According to r2SCAN, Ta4GaSe4S4 (F-43m) has an electronic density of states near the Fermi level (within about 0.4 eV) of 0.529 states/eV per atom.